DFT results

| Crystal | Symmetry | Method | Result |
|---|---|---|---|
| W3TeO12 | P1 | r2SCAN meta-GGA | splitting of the top two valence bands 0.05 eV |
| Sc2Cu3Si | P6_3/mmc | r2SCAN meta-GGA | modulus of elasticity in shear 75.7 GPa; E 189 GPa; Poisson's ratio ν 0.25; calculated density 5.81 g/cm3; modulus of hydrostatic compression 125 GPa; universal anisotropy index A^U 0.05 |